formula	space group	method	remark	result
hexagonal SrAg5	#191	PBE	-	total spin moment 0.00 μB per formula unit
tetragonal LiCu3S	#129	PBEsol	-	total magnetic moment per formula unit 0.00 μB
orthorhombic KAu2In	#63	r2SCAN	-	net magnetic moment 0.00 μB/formula unit
tetragonal TaPd3Au4	#99	r2SCAN	-	total magnetic moment 0.00 μB/formula unit
Na2MnCl4	Pbam	r2SCAN+U+rVV10	the magnetic order is undecided	magnetic moment 0.00 μB per formula unit
cubic Sr2HfFeO6	#225	TPSS	other calculations of this phase find no net moment	net magnetic moment 2.0 μB per formula unit
orthorhombic Sc3MnC3	#63	r2SCAN	-	magnetic moment 0.00 μB per formula unit
rhombohedral NbW8Mn	#160	r2SCAN	-	total spin moment per formula unit 0.00 μB
tetragonal TiVO4	#119	PBE+U	-	magnetic moment 1.00 μB/formula unit
Ge2Te3	P-31m	r2SCAN+rVV10	-	net magnetic moment 0.00 μB/formula unit
Ti3Co2Ni2Zn	Cm	r2SCAN	another spin order may be lower	total magnetic moment per formula unit 3.92 μB
rhombohedral SnSb2Te4	#166	rev-vdW-DF2	-	magnetic moment 0.00 μB per formula unit